First-principles data

At the PBEsol+DMFT level, AlCuCoRu [P4mm] shows an electronic heat capacity coefficient γ of 19.028 mJ/(mol K²). At the PBEsol+DMFT level, Co2RuScC [P4/mmm] (+1% biaxial strain in the (001) plane) shows an electronic heat capacity coefficient γ of 17.035 mJ/(mol K²). At the PBEsol+DMFT level, Ta2MoW5 [P-4m2] shows an electronic heat capacity coefficient γ of 7.360 mJ/(mol K²). At the PBEsol+DMFT level, TiScP2 [P4/mmm] shows an electronic heat capacity coefficient γ of 5.272 mJ/(mol K²). At the PBEsol+DMFT level, CoNiS2 [P-4m2] (+1% uniaxial strain along [100]) shows an electronic heat capacity coefficient γ of 15.484 mJ/(mol K²). According to PBEsol+DMFT, the GaFeRuHf(110) surface [F-43m] (4.3 Å film) has an electronic heat capacity coefficient γ of 31.764 mJ/(mol K²). According to PBEsol+DMFT, In2RhMg5 [Amm2] has an electronic heat capacity coefficient γ of 7.480 mJ/(mol K²). At the PBEsol+DMFT level, vanadium(IV) oxide (VO2) [I4_1/amd] shows an electronic heat capacity coefficient γ of 35.49 mJ/(mol K²). At the PBEsol+DMFT level, Ni2CaSb2 [I4/mmm] shows an electronic heat capacity coefficient γ of 6.400 mJ/(mol K²). At the PBEsol+DMFT level, GaPtV2 [P4/mmm] shows an electronic heat capacity coefficient γ of 16.792 mJ/(mol K²). According to PBEsol+DMFT, a slab cut parallel to the (111) plane of RhIr3 (about 9 Å thick, with Co for the outermost Rh) has an electronic heat capacity coefficient γ of 19.036 mJ/(mol K²). According to PBEsol+DMFT, Pt3CoSi8 [Pm-3m] has an electronic heat capacity coefficient γ of 4.50 mJ/(mol K²). At the PBEsol+DMFT level, ZrMoS2Te2 [P-6m2] shows an electronic heat capacity coefficient γ of 10.428 mJ/(mol K²). At the PBEsol+DMFT level, Ir3Nb [P6_3/mmc] shows an electronic heat capacity coefficient γ of 3.356 mJ/(mol K²). At the PBEsol+DMFT level, CsCl-type iron monosilicide (FeSi) (+0.5% biaxial strain in the (111) plane) shows an electronic heat capacity coefficient γ of 1.932 mJ/(mol K²). When FeSi (cubic, P213) is measured, the Sommerfeld coefficient is 5.1 mJ/(mol K²) (linear term below 0.1 K, from defect-induced carriers). According to PBEsol+DMFT, PtRuZrSc [I-4m2] has an electronic heat capacity coefficient γ of 7.080 mJ/(mol K²).